RbPuSiSe4 (space group P-1, No. 2) was studied in r2SCAN+rVV10, where its E above hull equals 0.0 meV atom⁻¹, its cohesive energy (E<sub>coh</sub>) equals 4.22 eV atom⁻¹, its ρ equals 5.49 g/cc and its E<sub>form</sub> (SOC) equals -1.320 eV atom⁻¹.